| crystal | method | solute left in the grains [at%] |
|---|---|---|
| Cu with 0.15% Zr, 150 nm grains and Σ5(310) boundaries | PBE segregation energy in McLean's isotherm | 0.073 |